{"compound": "ordered Co2Hf0.5Zr0.5Si0.5Ge1.5", "space_group": "Amm2, no. 38", "method": "GGA-PBEsol", "volume of the unit cell (20 atoms) [Å³]": 278.3}
{"compound": "Heusler Ru2TaGa", "space_group": "Fm-3m", "method": "r²SCAN", "volume of the unit cell (16 atoms) [Å³]": 232.6, "volume per atom [Å³]": 14.54}